First-principles data

La3Zn2Si2 (lanthanum zinc silicide) in C2/m, No. 12 was studied in r²SCAN, where its cohesive energy (E_coh) equals 4.06 eV atom⁻¹, its DOS(EF) equals 0.65 per eV per atom, its Sommerfeld parameter γ from the bare DOS at EF equals 10.64 mJ/(mol K²) and its D_calc equals 5.90 g/cm^3.
LaTh2PuS4 (lanthanum thorium plutonium sulfide) in P2/m, No. 10 was studied in r²SCAN, where its cohesive energy (E_coh) equals 6.02 eV atom⁻¹, its DOS(EF) equals 0.53 per eV per atom, its Sommerfeld parameter γ from the bare DOS at EF equals 9.92 mJ/(mol K²), its D_calc equals 8.54 g/cm^3 and its spin-orbit-corrected formation energy per atom equals -2.136 eV atom⁻¹.
Within r2SCAN+rVV10, BaPdNpTe3 (barium palladium neptunium telluride) in P2_1/m, No. 11 is found to have a cohesive energy (E_coh) of 4.51 eV atom⁻¹, a DOS(EF) of 0.33 per eV per atom, a Sommerfeld parameter γ from the bare DOS at EF of 4.62 mJ/(mol K²) and a D_calc of 7.11 g/cm^3.
Within r²SCAN, the V-Mo-Al compound VMoAl in Cmcm, No. 63 is found to have a cohesive energy (E_coh) of 4.88 eV atom⁻¹, a DOS(EF) of 0.43 per eV per atom, a Sommerfeld parameter γ from the bare DOS at EF of 3.06 mJ/(mol K²) and a D_calc of 6.64 g/cm^3.
the Mg-In-Sn compound Mg2In12Sn5 in C2/m, No. 12 was studied in r²SCAN, where its cohesive energy (E_coh) equals 2.51 eV atom⁻¹, its DOS(EF) equals 0.43 per eV per atom, its Sommerfeld parameter γ from the bare DOS at EF equals 19.4 mJ/(mol K²), its D_calc equals 6.54 g/cm^3 and its spin-orbit-corrected formation energy per atom equals 0.037 eV atom⁻¹.
Within r²SCAN, MgIrGa in P-6m2 is found to have a cohesive energy (E_coh) of 4.38 eV atom⁻¹, a DOS(EF) of 0.29 per eV per atom, a Sommerfeld parameter γ from the bare DOS at EF of 2.04 mJ/(mol K²), a D_calc of 9.99 g/cm^3 and a spin-orbit-corrected formation energy per atom of -0.469 eV atom⁻¹.
Measurements on Pu3Si2 (tetragonal, P4/mbm) find a density of 11.33 g/cm³. Within r²SCAN, Pu3Si2 (plutonium silicide) in P2_1/c, No. 14 is found to have a cohesive energy (E_coh) of 4.38 eV atom⁻¹, a DOS(EF) of 1.07 per eV per atom, a Sommerfeld parameter γ from the bare DOS at EF of 12.65 mJ/(mol K²), a D_calc of 11.14 g/cm^3 and a spin-orbit-corrected formation energy per atom of -0.564 eV atom⁻¹.
In7Sb (indium antimonide) in Fm-3m, No. 225 was studied in r²SCAN, where its cohesive energy (E_coh) equals 2.38 eV atom⁻¹, its DOS(EF) equals 0.41 per eV per atom, its Sommerfeld parameter γ from the bare DOS at EF equals 7.76 mJ/(mol K²), its D_calc equals 7.18 g/cm^3 and its spin-orbit-corrected formation energy per atom equals 0.034 eV atom⁻¹.
the V-W-Al compound V2WAl in P4/mmm, No. 123 was studied in r²SCAN, where its cohesive energy (E_coh) equals 5.41 eV atom⁻¹, its DOS(EF) equals 0.56 per eV per atom, its Sommerfeld parameter γ from the bare DOS at EF equals 5.32 mJ/(mol K²), its D_calc equals 8.91 g/cm^3 and its spin-orbit-corrected formation energy per atom equals -0.172 eV atom⁻¹.
AmSeS in P2_1/c, No. 14 was studied in r²SCAN, where its cohesive energy (E_coh) equals 4.25 eV atom⁻¹, its DOS(EF) equals 1.04 per eV per atom, its Sommerfeld parameter γ from the bare DOS at EF equals 7.32 mJ/(mol K²), its D_calc equals 8.69 g/cm^3 and its spin-orbit-corrected formation energy per atom equals -1.688 eV atom⁻¹.
the Hf-Zn-In compound Hf5Zn4In in P4/mmm, No. 123 was studied in r²SCAN, where its cohesive energy (E_coh) equals 4.22 eV atom⁻¹, its DOS(EF) equals 0.40 per eV per atom, its Sommerfeld parameter γ from the bare DOS at EF equals 9.4 mJ/(mol K²), its D_calc equals 11.45 g/cm^3 and its spin-orbit-corrected formation energy per atom equals -0.212 eV atom⁻¹.
Within r2SCAN+rVV10, Bi4Sb3Te in Pm is found to have a cohesive energy (E_coh) of 2.65 eV atom⁻¹, a DOS(EF) of 0.51 per eV per atom, a Sommerfeld parameter γ from the bare DOS at EF of 9.68 mJ/(mol K²), a D_calc of 8.47 g/cm^3 and a spin-orbit-corrected formation energy per atom of 0.004 eV atom⁻¹.
Within r²SCAN, the Mn-Ru-Ir compound Mn2RuIr in P4/mmm, No. 123 is found to have a cohesive energy (E_coh) of 5.27 eV atom⁻¹, a DOS(EF) of 0.70 per eV per atom, a Sommerfeld parameter γ from the bare DOS at EF of 6.64 mJ/(mol K²), a D_calc of 12.46 g/cm^3 and a spin-orbit-corrected formation energy per atom of -0.303 eV atom⁻¹.
the Zr-Zn-In compound Zr3Zn4In2 in C2/m, No. 12 was studied in r²SCAN, where its cohesive energy (E_coh) equals 3.44 eV atom⁻¹, its DOS(EF) equals 0.42 per eV per atom, its Sommerfeld parameter γ from the bare DOS at EF equals 8.82 mJ/(mol K²) and its D_calc equals 7.56 g/cm^3.
the Sr-Ca compound Sr2Ca in C2/m, No. 12 was studied in r²SCAN, where its cohesive energy (E_coh) equals 1.89 eV atom⁻¹, its DOS(EF) equals 0.50 per eV per atom, its Sommerfeld parameter γ from the bare DOS at EF equals 3.54 mJ/(mol K²) and its D_calc equals 2.29 g/cm^3.
Within r²SCAN, Na4CrNp3N8 (sodium chromium neptunium nitride) in C2/m, No. 12 is found to have a cohesive energy (E_coh) of 4.65 eV atom⁻¹, a DOS(EF) of 0.06 per eV per atom, a Sommerfeld parameter γ from the bare DOS at EF of 2.1 mJ/(mol K²), a D_calc of 7.38 g/cm^3 and a spin-orbit-corrected formation energy per atom of -0.989 eV atom⁻¹.
the Ta-V-Al compound TaV2Al4 in I4/mmm, No. 139 was studied in r²SCAN, where its cohesive energy (E_coh) equals 4.84 eV atom⁻¹, its DOS(EF) equals 0.56 per eV per atom, its Sommerfeld parameter γ from the bare DOS at EF equals 9.24 mJ/(mol K²), its D_calc equals 6.10 g/cm^3 and its spin-orbit-corrected formation energy per atom equals -0.311 eV atom⁻¹.
the Ba-Ca compound Ba7Ca2 in P-62m, No. 189 was studied in r²SCAN, where its cohesive energy (E_coh) equals 2.02 eV atom⁻¹, its DOS(EF) equals 0.91 per eV per atom, its Sommerfeld parameter γ from the bare DOS at EF equals 19.26 mJ/(mol K²) and its D_calc equals 3.13 g/cm^3.
Within r²SCAN, U3Cu2Sb3 (uranium copper antimonide) in P6_3/mmc, No. 194 is found to have a cohesive energy (E_coh) of 4.49 eV atom⁻¹, a DOS(EF) of 0.35 per eV per atom, a Sommerfeld parameter γ from the bare DOS at EF of 6.56 mJ/(mol K²), a D_calc of 9.86 g/cm^3 and a spin-orbit-corrected formation energy per atom of -0.497 eV atom⁻¹.
When In (I4/mmm) is measured, the cohesive energy is 2.52 eV per atom (0 K) and the Sommerfeld coefficient is 1.66 mJ/(mol K²). When In (distorted ccp, I4/mmm) is measured, the density is 7.31 g/cm³. In in Fddd, No. 70 was studied in r²SCAN, where its cohesive energy (E_coh) equals 2.40 eV atom⁻¹, its DOS(EF) equals 0.41 per eV per atom, its Sommerfeld parameter γ from the bare DOS at EF equals 0.96 mJ/(mol K²) and its D_calc equals 7.23 g/cm^3.
the Y-Nb-Mn compound YNb2Mn9 in C2/m, No. 12 was studied in r²SCAN, where its cohesive energy (E_coh) equals 3.85 eV atom⁻¹, its DOS(EF) equals 0.49 per eV per atom, its Sommerfeld parameter γ from the bare DOS at EF equals 13.9 mJ/(mol K²) and its D_calc equals 6.76 g/cm^3.
the Hf-Au-Ga compound Hf2AuGa2 in P4/mbm, No. 127 was studied in r²SCAN, where its cohesive energy (E_coh) equals 4.95 eV atom⁻¹, its DOS(EF) equals 0.25 per eV per atom, its Sommerfeld parameter γ from the bare DOS at EF equals 2.90 mJ/(mol K²), its D_calc equals 12.88 g/cm^3 and its spin-orbit-corrected formation energy per atom equals -0.597 eV atom⁻¹.
Bi8Te3 in R-3m was studied in r2SCAN+rVV10, where its cohesive energy (E_coh) equals 2.66 eV atom⁻¹, its DOS(EF) equals 0.06 per eV per atom, its Sommerfeld parameter γ from the bare DOS at EF equals 1.4 mJ/(mol K²), its D_calc equals 8.85 g/cm^3 and its spin-orbit-corrected formation energy per atom equals -0.096 eV atom⁻¹.
Within r²SCAN, the Mo-Cr-Rh compound MoCr5Rh6 in P2/m, No. 10 is found to have a cohesive energy (E_coh) of 4.79 eV atom⁻¹, a DOS(EF) of 0.84 per eV per atom, a Sommerfeld parameter γ from the bare DOS at EF of 23.9 mJ/(mol K²) and a D_calc of 9.77 g/cm^3.
the In-Ga compound In5Ga6 in C2/m, No. 12 was studied in r²SCAN, where its cohesive energy (E_coh) equals 2.57 eV atom⁻¹, its DOS(EF) equals 0.40 per eV per atom, its Sommerfeld parameter γ from the bare DOS at EF equals 10.3 mJ/(mol K²) and its D_calc equals 6.78 g/cm^3.
Within r²SCAN, AgIn6Sn in P-1 is found to have a cohesive energy (E_coh) of 2.53 eV atom⁻¹, a DOS(EF) of 0.41 per eV per atom, a Sommerfeld parameter γ from the bare DOS at EF of 7.76 mJ/(mol K²), a D_calc of 6.95 g/cm^3 and a spin-orbit-corrected formation energy per atom of 0.034 eV atom⁻¹.
Within r²SCAN, In5Ga4Sn in Cm is found to have a cohesive energy (E_coh) of 2.58 eV atom⁻¹, a DOS(EF) of 0.39 per eV per atom, a Sommerfeld parameter γ from the bare DOS at EF of 9.1 mJ/(mol K²), a D_calc of 6.75 g/cm^3 and a spin-orbit-corrected formation energy per atom of 0.081 eV atom⁻¹.
the Ti-Nb-Mn compound Ti2NbMn3 in P4/mmm, No. 123 was studied in r²SCAN, where its cohesive energy (E_coh) equals 4.33 eV atom⁻¹, its DOS(EF) equals 0.64 per eV per atom, its Sommerfeld parameter γ from the bare DOS at EF equals 9.12 mJ/(mol K²) and its D_calc equals 7.01 g/cm^3.
Within r2SCAN+rVV10, Bi10Te3 in R-3m is found to have a cohesive energy (E_coh) of 2.64 eV atom⁻¹, a DOS(EF) of 0.06 per eV per atom, a Sommerfeld parameter γ from the bare DOS at EF of 1.7 mJ/(mol K²), a D_calc of 8.94 g/cm^3 and a spin-orbit-corrected formation energy per atom of -0.082 eV atom⁻¹.
Am2Ti2O5S2 in I4/mmm, No. 139 was studied in r²SCAN, where its cohesive energy (E_coh) equals 6.05 eV atom⁻¹, its DOS(EF) equals 0.06 per eV per atom, its Sommerfeld parameter γ from the bare DOS at EF equals 1.5 mJ/(mol K²), its D_calc equals 7.14 g/cm^3 and its spin-orbit-corrected formation energy per atom equals -2.985 eV atom⁻¹.
the Hf-Zr-Cr-Bi compound Hf3Zr3CrBi2 in P-62m, No. 189 was studied in r²SCAN, where its cohesive energy (E_coh) equals 5.16 eV atom⁻¹, its DOS(EF) equals 0.68 per eV per atom, its Sommerfeld parameter γ from the bare DOS at EF equals 14.49 mJ/(mol K²), its D_calc equals 10.53 g/cm^3 and its spin-orbit-corrected formation energy per atom equals -0.232 eV atom⁻¹.
Within r²SCAN, the Y-In compound YIn7 in Fm-3m, No. 225 is found to have a cohesive energy (E_coh) of 2.84 eV atom⁻¹, a DOS(EF) of 0.45 per eV per atom, a Sommerfeld parameter γ from the bare DOS at EF of 8.48 mJ/(mol K²) and a D_calc of 7.21 g/cm^3.